Within PW91, hcp hafnium is found to have a ρ0 × λ (∥ c) of 11.72 10⁻¹⁶ Ω m². As measured, SrS (NaCl structure, Fm-3m) at ambient pressure has a smallest direct gap of 4.83 eV (2 K, at X). rock-salt strontium sulphide (under 8 GPa pressure) was studied in revPBE, where its computed lowest direct band-gap energy E_dir equals 2.682 eV. Within HSE06, the mercury palladium sulfide HgPdS2 in P2_1/c is found to have a computed electronic band gap of 1.49 eV. the cesium gold bismuth bromide Cs2AuBiBr6 in P4/mmm was studied in SCAN (remark: doubtful), where its D(E) averaged from about 0.2 eV below to about 0.2 eV above EF equals 0.145 states/eV per atom.